DFT-r2SCAN run on cubic LaYMg2 (#225) finished: bare intraband plasma frequency ħω_p = 3.15 eV, lowest plasmon excitation energy = 4.89 eV, spectral width of the transmission window above the plasmon = 0.00 eV, quasi-static Q_LSPR (−ε_1/ε_2) at 633 nm = 0.17, total solar absorptance of an opaque surface = 42 %, daylight transmission at 10 nm thickness = 28 %
DFT-r2SCAN run on CaAu4In (Cmcm) finished: bare intraband plasma frequency ħω_p = 5.50 eV, lowest bare plasma energy over all polarisations = 4.68 eV, lowest plasmon excitation energy = 9.78 eV, quasi-static Q_LSPR (−ε_1/ε_2) at 633 nm = 1.1, total solar absorptance of an opaque surface = 27 %, daylight transmission at 10 nm thickness = 31 %
DFT-r2SCAN run on Dy4Rh7Ge6 (Im-3m) finished: bare intraband plasma frequency ħω_p = 2.83 eV, lowest plasmon excitation energy = 16.95 eV, total solar absorptance of an opaque surface = 47 %, daylight transmission at 10 nm thickness = 20 %, average interband ε₂ between 800 and 2500 nm = 24
DFT-r2SCAN run on tetragonal Sr2Ca2Mg (#139) finished: bare intraband plasma frequency ħω_p = 3.61 eV, lowest bare plasma energy over all polarisations = 3.54 eV, quasi-static Q_LSPR (−ε_1/ε_2) at 633 nm = 1.4, total solar absorptance of an opaque surface = 30 %, daylight transmission at 10 nm thickness = 62 %
DFT-r2SCAN run on orthorhombic TiNiRuIr (#47) finished: bare intraband plasma frequency ħω_p = 5.83 eV, lowest bare plasma energy over all polarisations = 5.01 eV, lowest plasmon excitation energy = 12.11 eV, total solar absorptance of an opaque surface = 34 %, daylight transmission at 10 nm thickness = 8 %, hyperbolic bandwidth = 0.00 eV
DFT-r2SCAN run on orthorhombic CaAuIn4 (#51) finished: bare intraband plasma frequency ħω_p = 4.93 eV, lowest bare plasma energy over all polarisations = 4.51 eV, lowest plasmon excitation energy = 11.00 eV, quasi-static Q_LSPR (−ε_1/ε_2) at 633 nm = 0.56, total solar absorptance of an opaque surface = 25 %, daylight transmission at 10 nm thickness = 17 %
DFT-r2SCAN run on cubic NdRu4P12 (#204) finished: bare intraband plasma frequency ħω_p = 1.58 eV, lowest plasmon excitation energy = 20.58 eV, threshold photon energy ħω_ib for interband absorption = 0.32 eV, total solar absorptance of an opaque surface = 58 %, daylight transmission at 10 nm thickness = 28 %, average interband ε₂ between 800 and 2500 nm = 7.7
DFT-r2SCAN run on trigonal ZrRh2In2 (#164) finished: bare intraband plasma frequency ħω_p = 4.80 eV, lowest bare plasma energy over all polarisations = 4.51 eV, lowest plasmon excitation energy = 13.06 eV, total solar absorptance of an opaque surface = 45 %, daylight transmission at 10 nm thickness = 28 %, hyperbolic bandwidth = 0.00 eV